First-principles data

compound	space group	method	result
SrYRu2Si2	P4mm, tetragonal	HSE06	conventional cell volume (6 atoms) 130.0 Å³
C6H5NO3	P21/m, monoclinic	HSE06+D3	conventional cell volume (30 atoms) 296.1 Å³
Zn2P2Se5S	P1, triclinic	HSE06+D3	conventional cell volume 227.1 Å³; number of formula units Z 1
bixbyite In2O3	-	r2SCAN	conventional cell volume (80 atoms) 1048 Å³
Mg5ZnO6	P-4m2	PBEsol0	conventional cell volume (Z = 1) 170.3 Å³; volume per atom 14.19 Å³
BaAg2As2	I4/mmm	PBE	conventional cell volume (Z = 2) 243.1 Å³
NaLiSe2	P63/mmc, hexagonal	PET-OMAD-S (machine-learned potential)	conventional cell volume 172.7 Å³; number of formula units Z 2
Ta2TiC3	Immm, orthorhombic	PBE	conventional cell volume 130.9 Å³; number of atoms in the cell 12
VAsO5	P4/nmm	HSE06+D3	conventional cell volume (14 atoms) 179.6 Å³
MnSi2Bi	C2/m, monoclinic	r²SCAN+rVV10	conventional cell volume (Z = 40) 2813 Å³; volume per atom 17.58 Å³
Fe2AlCrO6	Pna21, orthorhombic	r²SCAN+U	conventional cell volume 408.0 Å³; number of formula units Z 4
BaAgAuSe2	Cmme, orthorhombic	r²SCAN+SOC	conventional cell volume (20 atoms) 512.9 Å³
Cs4Au2BiAs	Amm2, orthorhombic	r²SCAN+rVV10	conventional cell volume 622.4 Å³; number of formula units Z 2
ScGa3O6	R3, rhombohedral	AM05	conventional cell volume (hexagonal axes, 30 atoms) 309.8 Å³
InAlPAs	P-4m2	PET-OMAD-S (machine-learned potential)	conventional cell volume 192.5 Å³; number of formula units Z 2; volume per atom 24.06 Å³
AuCd-type MoPt	-	SevenNet-l3i5 (machine-learned potential)	conventional cell volume (4 atoms) 61.84 Å³
CaBe2Ge2-type SrPd2Sb2	-	r2SCAN	conventional cell volume 234.9 Å³; number of atoms in the cell 10; volume per atom 23.49 Å³
SrMgN	Cmcm, orthorhombic	r²SCAN+rVV10	conventional cell volume (12 atoms) 268.0 Å³
WAu7	I4/mmm, tetragonal	PET-OMat-S (machine-learned potential)	conventional cell volume 282.8 Å³; number of atoms in the cell 16
CuCo3Pt2	P2/m, monoclinic	EAM (force field)	conventional cell volume 73.41 Å³; number of formula units Z 1
Sc2ZrO	Cmmm, orthorhombic	LDA	conventional cell volume 131.7 Å³; number of formula units Z 2
CuPt-ordered Ga2PAs	R3m, rhombohedral	GFN1-xTB (tight binding)	conventional cell volume (hexagonal axes) 278.0 Å³; number of formula units Z 3
BaSrCuGe	R3m	r²SCAN+rVV10	conventional cell volume (hexagonal axes) 417.1 Å³; number of formula units Z 3; volume per atom 34.76 Å³
rock-salt ScN	Fm-3m, cubic	PBEsol	conventional cell volume (8 atoms) 89.47 Å³
Sc4SbS2	Cmcm, orthorhombic	HSE06	conventional cell volume (Z = 4) 565.8 Å³
ordered AlSe0.5S0.5	P-3m1, trigonal	PET-OMAD-S+D3(BJ) (machine-learned potential)	conventional cell volume 175.0 Å³; number of atoms in the cell 8
Cs3AuS	Pnma, orthorhombic	r²SCAN+rVV10	conventional cell volume (20 atoms) 842.4 Å³; volume per atom 42.12 Å³
CaCo2O4	Pnma, orthorhombic	PBEsol	conventional cell volume (Z = 4) 256.7 Å³
MgTiCo6C2	P4/mmm, tetragonal	MACE-MPA-0 (machine-learned potential)	conventional cell volume 105.8 Å³; number of formula units Z 1
PdNi4	I4/m, tetragonal	EAM (force field)	conventional cell volume 117.9 Å³; number of formula units Z 2
Hf3Ni4Ge2Si2	Immm, orthorhombic	r2SCAN	conventional cell volume 312.8 Å³; number of atoms in the cell 22
Ge4NF4Cl	Cm, monoclinic	rVV10	conventional cell volume (20 atoms) 403.7 Å³; volume per atom 20.18 Å³